Calculated properties

formula  symmetry  system  theory  result
SrLaNb2O6  I-42m, tetragonal  -  MACE-MPA-0 (machine-learned potential)  lowest optical-branch frequency at the BZ center (negative for an imaginary mode) -76.19 cm^-1
Ru2CuAl  P4/mmm, tetragonal  -  GGA-PBEsol  lowest optical-branch frequency at the BZ center (negative for an imaginary mode) 48.20 cm^-1; phonon-induced electrical resistivity parallel to the basal plane at 300 K 12.06 μΩ cm; e-ph resistivity at 300 K (I ∥ c) 11.14 μΩ cm; λ 0.387; electron mean free path at 300 K 6.356 nm
NaCsTe  F-43m  -  SevenNet-0 (machine-learned potential)  lowest optical-branch frequency at the BZ center (negative for an imaginary mode) 68.86 cm^-1
VSb2 (vanadium diantimonide)  I4/mcm, tetragonal  -1% biaxial strain in the (110) plane  r²SCAN  lowest optical-branch frequency at the BZ center (negative for an imaginary mode) 111.6 cm^-1
NbCo2Zn  Fm-3m, cubic  +2.4% biaxial strain in the (001) plane, other dimensions held  r²SCAN  lowest optical-branch frequency at the BZ center (negative for an imaginary mode) 186.7 cm^-1
TaMoCo3Al3  Pmm2, orthorhombic  -  SevenNet-0 (machine-learned potential)  lowest optical-branch frequency at the BZ center (negative for an imaginary mode) -28.33 cm^-1
Ga2SnSiSe2  R3m, rhombohedral  -  rVV10  lowest optical-branch frequency at the BZ center (negative for an imaginary mode) 41.95 cm^-1
fergusonite lutetium niobate  -  +2% biaxial strain in the (001) plane  GGA-PBEsol  lowest optical-branch frequency at the BZ center (negative for an imaginary mode) 99.79 cm^-1
B19 TiPt  Pmma  +3% uniaxial strain along [001]  HSE  lowest optical-branch frequency at the BZ center (negative for an imaginary mode) 69.44 cm^-1
AlMo4  I4/m  -  r²SCAN  lowest optical-branch frequency at the BZ center (negative for an imaginary mode) 183.5 cm^-1
Cd2AsI  I-42d, tetragonal  at 3 GPa  GGA-PBEsol  lowest optical-branch frequency at the BZ center (negative for an imaginary mode) 14.28 cm^-1
MnNiIrPt  Pmmm, orthorhombic  -  PET-OMat-S (machine-learned potential)  lowest optical-branch frequency at the BZ center (negative for an imaginary mode) 117.2 cm^-1
Cd5S4Te  P3m1, trigonal  on the lattice of Hg5S4Te  GGA-PBEsol  lowest optical-branch frequency at the BZ center (negative for an imaginary mode) 15.09 cm^-1
α-arsenic selenide  -  -2% uniaxial strain along [001]  r2SCAN+D3(BJ)  lowest optical-branch frequency at the BZ center (negative for an imaginary mode) 17.31 cm^-1
Pd7In  I4/mmm, tetragonal  -  PET-MAD-S 1.6 (machine-learned potential)  lowest optical-branch frequency at the BZ center (negative for an imaginary mode) 91.83 cm^-1
MgGePAs  I212121, orthorhombic  -  r²SCAN  lowest optical-branch frequency at the BZ center (negative for an imaginary mode) 94.41 cm^-1; average ε∞ 9.144; directionally averaged long-wavelength refractive index 3.024